First-principles data

Task: estimate the r2SCAN+rVV10 result for Ba2NF(10-14) [R-3m] on RbSmSe2(10-14) [R-3m].
Answer: work of separation 0.659 J/m², shortest distance across 2.21 Å and interface dipole -1.60 eV

Q: What does r²SCAN give for Y2ZrZn3 in P-3m1?
A: The bulk modulus is 76 GPa.

Q: What does HSE give for La2Pa2O7 in Fd-3m?
A: The computed least direct gap is 1.04 eV, the computed band gap with spin-orbit coupling is 0.81 eV and the computed least direct gap with spin-orbit coupling is 0.81 eV.

Q: What does HSE give for NaTi2SbO6 in P4mm?
A: The computed least direct gap is 4.30 eV, the computed band gap with spin-orbit coupling is 3.16 eV and the computed least direct gap with spin-orbit coupling is 4.25 eV.

Q: What does r²SCAN give for V2Ni8Rh in C2/m?
A: The elastic constant (C11) is 388 GPa, the elastic constant (C12) is 191 GPa, the elastic constant (C13) is 113 GPa, the elastic constant (C22) is 319 GPa, the elastic constant (C23) is 185 GPa and the elastic constant (C33) is 384 GPa.

Task: estimate the r2SCAN shifted to the HSE06 gap result for Ca13Y6F43 in R3.
Answer: computed onset above band gap 0.89 eV, onset of direct absorption at 10 per μm 2.61 eV, direct absorption at 589 nm 0.00 per μm and efficiency of an ideal solar cell 0.5 μm thick by direct absorption 6.4 %

Task: estimate the PBEsol+DMFT result for Pt5NiZn4 in P4/mmm.
Answer: largest lasting moment of a d shell in the paramagnet 0.472 μB, largest instantaneous moment of a d shell 1.043 μB and mass enhancement of the quasiparticles 1.674

Q: What does r2SCAN+rVV10 give for Sb3O2S2 in C2/m?
A: The states at the Fermi level is 0.26 per eV per atom.

Task: estimate the rev-vdW-DF2 result for AsS2 in P63/mmc.
Answer: volume 19.2 Å³ per atom

Task: estimate the r²SCAN result for Y5AsS4 in Immm.
Answer: elastic constant (C44) 33.4 GPa, elastic constant (C55) 99.2 GPa and elastic constant (C66) 31.7 GPa

Task: estimate the r²SCAN result for HfZrCSe in P-6m2.
Answer: states at the Fermi level 0.16 per eV per atom

Task: estimate the r2SCAN with HSE06 band edges result for H_i in Bi6Ti3TeO18 in P1 (optimal growth conditions for forming the defect) (remark: further charges may be stable).
Answer: formation energy with Fermi level in mid gap 0.33 eV

Task: estimate the MACE-MPA-0 (machine-learned potential) result for NbTa2C2 in R-3m.
Answer: energy of formation -0.65 eV per atom

Q: What does r²SCAN give for BaLa3O3 in Pm-3m (remark: the magnetic order is undecided)?
A: The largest atomic moment is 0.09 μB, the magnetisation is 0.08 T and the size of the spin polarisation at Fermi level is 15 %.

Q: What does rigid-ion Morse (force field) give for ordered Sn0.75Ge0.25O2 in Pmmm?
A: The lowest optical phonon at the zone centre (negative if imaginary) is 105.2 cm⁻¹.

Q: What does r²SCAN give for ZnAu2(SO4)4 in Fdd2?
A: The field gradient Vzz (Zn) is -1.25 ×10²¹ V/m², the field gradient's asymmetry (Zn) is 0.63, the quadrupole coupling size (Zn) is 3.69 MHz and the highest NQR line (Zn) is 1.04 MHz.